C18H10Cl2N2O4 [P2_1/c, #14], at 3 GPa by r2SCAN+D3(BJ) -> longest distance from C to its first shell of neighbours 1.524 Å, change in volume -11.22 %
monoclinic silver antimony sulfide [C2/c, #15], mobile electrons by HSE06+SOC -> Seebeck coefficient at 300 K (doping 1e+18 per cm³) -523 μV/K, Seebeck coefficient at 300 K (doping 1e+19 per cm³) -327 μV/K, Seebeck coefficient at 300 K (doping 1e+20 per cm³) -149 μV/K
ThSrNa2Cl8 [P2/m, #10] by r2SCAN+rVV10 -> volume 29 Å³/atom
GaYSi [Imma, #74] by r²SCAN -> nearest neighbours (Ga–Si) 2.34 Å, nearest neighbours (Y–Si) 3.03 Å